Simulation summary

| Formula | Space group | Method | Result |
|---|---|---|---|
| Sn2S3Se | P3m1 | PET-OMat-S+D3(BJ) (machine-learned potential) | cell volume V (6 atoms) 140.7 Å³ |
| Pd₄SrSi₄ | P4₂/nmc, #137 | r²SCAN | cell volume V (18 atoms) 303.5 Å³ |